Calculations on tetragonal Cs1 K2 Ta1 Te4 (I-42m, No. 121) with r²SCAN+rVV10 yield a number of 5p electrons per cesium atom in filled states of 6.0, a centre of gravity of the occupied Cs 5p states with respect to the top of the valence band of -8.30 eV, a number of 3p electrons per potassium atom in filled states of 6.0, a centre of gravity of the occupied K 3p states with respect to the top of the valence band of -13.90 eV, a number of 5d electrons per tantalum atom in filled states of 3.7 and a centre of gravity of the occupied Ta 5d states with respect to the top of the valence band of -1.91 eV. Calculations on tetragonal Ga1 Ni1 Rh1 V1 (I-4m2, No. 119) with r2SCAN meta-GGA yield a number of 4s electrons per gallium atom in filled states of 1.2, a normalized first moment of the occupied Ga 4s projected density of states about E_F of -7.88 eV, a number of 4p electrons per gallium atom in filled states of 2.6 and a normalized first moment of the occupied Ga 4p projected density of states about E_F of -4.02 eV. With r2SCAN meta-GGA, we obtain for rhombohedral Hf3 N8 Ta1 Zr4 (R-3m, No. 166) a number of 2p electrons per nitrogen atom in filled states of 4.1 and a normalized first moment of the occupied N 2p projected density of states about E_F of -5.77 eV. With r²SCAN+rVV10, we obtain for RbNa5P2 (Immm) a number of 4p electrons per rubidium atom in filled states of 6.0, a centre of gravity of the occupied Rb 4p states with respect to the top of the valence band of -12.01 eV, a number of 3p electrons per phosphorus atom in filled states of 4.7 and a centre of gravity of the occupied P 3p states with respect to the top of the valence band of -0.75 eV. With r²SCAN+rVV10, we obtain for monoclinic Br6 Mg1 Zn2 (C2/c, No. 15) a number of 3d electrons per zinc atom in filled states of 10, a centre of gravity of the occupied Zn 3d states with respect to the top of the valence band of -5.77 eV, a number of 4p electrons per bromine atom in filled states of 5.6 and a centre of gravity of the occupied Br 4p states with respect to the top of the valence band of -1.81 eV. Calculations on orthorhombic ordered YMg0.25Zn0.75 (Pmmm, No. 47) with r2SCAN meta-GGA yield a number of 4d electrons per yttrium atom in filled states of 2.5, a normalized first moment of the occupied Y 4d projected density of states about E_F of -1.52 eV, a number of 3d electrons per zinc atom in filled states of 9.9 and a normalized first moment of the occupied Zn 3d projected density of states about E_F of -7.09 eV. Calculations on trigonal C3 Hf1 Zr2 (P-3m1, No. 164) with r2SCAN meta-GGA yield a number of 5d electrons per hafnium atom in filled states of 2.7, a number of 4d electrons per zirconium atom in filled states of 2.7, a number of 2p electrons per carbon atom in filled states of 3.3 and a normalized first moment of the occupied C 2p projected density of states about E_F of -2.66 eV. Calculations on orthorhombic Ca3 Mg2 Zn1 (Cmcm, No. 63) with r2SCAN meta-GGA yield a number of 3d electrons per zinc atom in filled states of 10 and a normalized first moment of the occupied Zn 3d projected density of states about E_F of -7.19 eV. Calculations on orthorhombic Bi1 Sb2 Se4 (Cmcm, No. 63) with r²SCAN+rVV10 yield a number of 4p electrons per selenium atom in filled states of 4.5 and a normalized first moment of the occupied Se 4p projected density of states about E_F of -3.58 eV. Calculations on tetragonal Ni1 V1 Zr2 (P4/mmm, No. 123) with r2SCAN meta-GGA yield a number of 4d electrons per zirconium atom in filled states of 3.2, a normalized first moment of the occupied Zr 4d projected density of states about E_F of -2.16 eV, a number of 3d electrons per vanadium atom in filled states of 3.8, a normalized first moment of the occupied V 3d projected density of states about E_F of -1.79 eV, a number of 3d electrons per nickel atom in filled states of 8.8 and a normalized first moment of the occupied Ni 3d projected density of states about E_F of -2.30 eV. With r²SCAN+rVV10, we obtain for C8H10N2O4 (P-1) a number of 2p electrons per nitrogen atom in filled states of 3.8 and a centre of gravity of the occupied N 2p states with respect to the top of the valence band of -4.55 eV. With r²SCAN+rVV10, we obtain for rhombohedral Br8 Ca3 Ge1 (R-3m, No. 166) a number of 4s electrons per germanium atom in filled states of 2.0, a centre of gravity of the occupied Ge 4s states with respect to the top of the valence band of -5.97 eV, a number of 4p electrons per germanium atom in filled states of 1.6, a number of 4p electrons per bromine atom in filled states of 5.6 and a centre of gravity of the occupied Br 4p states with respect to the top of the valence band of -2.00 eV. With r2SCAN meta-GGA, we obtain for monoclinic As4 Hf1 Pd4 Ti1 Zr1 (Pm, No. 6) a number of 5d electrons per hafnium atom in filled states of 2.9, a normalized first moment of the occupied Hf 5d projected density of states about E_F of -3.15 eV, a number of 4d electrons per zirconium atom in filled states of 3.1, a normalized first moment of the occupied Zr 4d projected density of states about E_F of -2.96 eV, a number of 3d electrons per titanium atom in filled states of 2.9 and a normalized first moment of the occupied Ti 3d projected density of states about E_F of -2.20 eV. Calculations on Au6Zn8Ga (R-3) with r2SCAN meta-GGA yield a number of 4p electrons per gallium atom in filled states of 2.8 and a normalized first moment of the occupied Ga 4p projected density of states about E_F of -3.94 eV. With r²SCAN+rVV10, we obtain for monoclinic Mn1 Ni1 Te3 Zn1 (P2_1/m, No. 11) a number of 3d electrons per zinc atom in filled states of 10, a normalized first moment of the occupied Zn 3d projected density of states about E_F of -7.46 eV, a number of 3d electrons per nickel atom in filled states of 8.9, a normalized first moment of the occupied Ni 3d projected density of states about E_F of -2.12 eV, a number of 3d electrons per manganese atom in filled states of 5.5 and a normalized first moment of the occupied Mn 3d projected density of states about E_F of -3.28 eV. With r2SCAN meta-GGA, we obtain for orthorhombic Cu3 Sb2 (Ibam, No. 72) a number of 3d electrons per copper atom in filled states of 9.7, a normalized first moment of the occupied Cu 3d projected density of states about E_F of -3.29 eV, a number of 5s electrons per antimony atom in filled states of 1.8, a normalized first moment of the occupied Sb 5s projected density of states about E_F of -9.40 eV, a number of 5p electrons per antimony atom in filled states of 3.7 and a normalized first moment of the occupied Sb 5p projected density of states about E_F of -3.39 eV.